First-principles data

Q: What does DFT-r2SCAN give for orthorhombic ZrSi2 (Cmmm, No. 65)?
A: The number of 4d electrons per zirconium atom in filled states is 3.3, the zirconium 4d band centre (filled states only, Fermi level at zero) is -3.14 eV, the number of 3p electrons per silicon atom in filled states is 2.8 and the silicon 3p band centre (filled states only, Fermi level at zero) is -4.02 eV.

Q: What does r2SCAN+rVV10 give for trigonal Mo2Se3S (P3m1, No. 156) (absolute temperature 300 K)?
A: The median vg (heat carriers, highest-κ direction) is 2.7 km s⁻¹ and the median phonon lifetime (heat-carrying modes, κ_max direction) is 32 ps.

Q: What does DFT (LDA) give for niobium-site hafnium in hexagonal NbCu2 (P6/mmm, No. 191) (1-in-12 replacement) (remark: doubtful)?
A: The near-Fermi-level density of states (DOS, window half-width ≈ 0.4 eV) is 0.319 states/eV per atom.

Task: estimate the DFT-r2SCAN result for tetragonal LaRh2As2 (I4/mmm, No. 139).
Answer: electric field gradient (EFG) Vzz at lanthanum nuclei -1.43 ×10²¹ V/m², lanthanum electric field gradient (EFG) asymmetry parameter 0.00, modulus of the lanthanum nuclear quadrupole coupling e²Qq/h 7.12 MHz, highest pure quadrupole resonance frequency of lanthanum 1.53 MHz, electric field gradient (EFG) Vzz at arsenic nuclei 3.18 ×10²¹ V/m² and arsenic electric field gradient (EFG) asymmetry parameter 0.00

Task: estimate the SevenNet-0 (machine-learned potential) result for the (100) surface of In3Ga2As2Sb3 (I-4m2) (8.7 Å film).
Answer: surface energy per unit area 0.35 J/m^2

Q: What does r2SCAN+U give for monoclinic NaV2O4 (C2/c, No. 15)?
A: The calculated bandgap is 0.48 eV.

Q: What does DFT-r2SCAN give for tetragonal Y5Ir3 (P4/ncc, No. 130)?
A: The average self-force constant of Y is 101 N/m and the average self-force constant of Ir is 92 N/m.

Task: estimate the DFT-r2SCAN result for La3WC3 (Cmcm).
Answer: DOS at the Fermi level (SOC included) 0.26 per eV per atom and E_coh (SOC) 6.26 eV atom⁻¹

Q: What does DFT-r2SCAN give for monoclinic BiSnO2F (P21/m, No. 11)?
A: The average self-force constant of Bi is 183 N/m, the average self-force constant of Sn is 171 N/m, the average self-force constant of O is 153 N/m and the average self-force constant of F is 67 N/m.

Q: What does DFT-r2SCAN give for a (1 0 0)-oriented surface of orthorhombic Hg(OH)F (P212121, No. 19) (H-terminated, with O, F and 2 Hg beneath)?
A: The mean of the two principal surface stresses (tension positive) is 0.2 N/m.

Task: estimate the DFT-r2SCAN result for NaScS2 (P-3m1).
Answer: ρ 2.692 g/cm^3, average nearest-neighbor distance 2.672 Å, a-axis length 3.731 Å, unit cell dimension c 6.756 Å and average of the 6 shortest interatomic distances from the Na site 2.886 Å

Q: What does r2SCAN+rVV10 give for monoclinic BaY5Bi6 (C2/m, No. 12)?
A: The shortest Y–Bi distance is 3.08 Å and the shortest Ba–Bi distance is 3.35 Å.

Task: estimate the DFT-r2SCAN result for Mg2Au8Al (Immm).
Answer: elastic stiffness constant C44 25.4 GPa, elastic stiffness constant C55 30.4 GPa and elastic stiffness constant C66 37.2 GPa

Task: estimate the DFT-r2SCAN result for BaSr4Co2N4 (P4/ncc).
Answer: shortest Co–N distance 1.79 Å, shortest Sr–N distance 2.59 Å and shortest Ba–N distance 2.94 Å

Q: What does PET-OMat-S (machine-learned potential) give for LiCuS (P-6m2)?
A: The elastic modulus C44 is 0.79 GPa and the polycrystalline Poisson's ratio ν (Hill average) is 0.431.

Q: What does DFT-PBEsol give for orthorhombic MgZn3S4 (Amm2, No. 38)?
A: The V/N is 20.0 Å3/atom.

Task: estimate the r2SCAN+U result for tetragonal BaLa2Mn2O7 (I4/mmm, No. 139).
Answer: number of 3d electrons per manganese atom in filled states 4.9, manganese 3d band centre (filled states only, Fermi level at zero) -4.42 eV, number of 2p electrons per oxygen atom in filled states 5.0 and oxygen 2p band centre (filled states only, Fermi level at zero) -3.86 eV

Q: What does r2SCAN+rVV10 and r2SCAN give for SrCaZnBi2 (Cmc21)?
A: The elastic stiffness constant C44 is 15.2 GPa, the elastic stiffness constant C55 is 28.3 GPa and the elastic stiffness constant C66 is 38.6 GPa.

Task: estimate the r2SCAN+U+rVV10 result for Cs2FeCl4 (I4/mmm).
Answer: shortest Fe–Cl distance 2.45 Å and shortest Cs–Cl distance 3.47 Å

Task: estimate the DFT-HSE06 result for Cu2SbF8 (C2/m).
Answer: calculated energy gap for one spin direction 3.40 eV

Q: What does DFT-r2SCAN give for rhombohedral Nb3O (R-3c, No. 167)?
A: The V/N is 14.9 Å3/atom.

Q: What does DFT-r2SCAN give for tetragonal ZrFeAs (I4/mmm, No. 139)?
A: The electric field gradient (EFG) Vzz at zirconium nuclei is -4.37 ×10²¹ V/m², the zirconium electric field gradient (EFG) asymmetry parameter is 0.00, the modulus of the zirconium nuclear quadrupole coupling e²Qq/h is 18.6 MHz, the highest pure quadrupole resonance frequency of zirconium is 5.58 MHz, the electric field gradient (EFG) Vzz at iron nuclei is -2.58 ×10²¹ V/m² and the iron electric field gradient (EFG) asymmetry parameter is 0.21.

Q: What does DFT-PBEsol give for orthorhombic Ga2AlPSb2 (Imm2, No. 44)?
A: The lowest zone-centre optic mode frequency (negative when imaginary) is 50.90 1/cm, the lattice thermal conductivity at 300 K, averaged over x, y and z is 16.39 W m-1 K-1 and the lattice thermal conductivity (κxx + κyy + κzz)/3 at 300 K with one isotope per element is 16.67 W m-1 K-1.

Task: estimate the DFT-r2SCAN result for monoclinic LaZnO2 (C2/m, No. 12).
Answer: calculated bandgap 0.00 eV